Computed values

1. CoRuAl2 (P4/mmm): PET-OMAD-S (machine-learned potential) bulk modulus K 192 GPa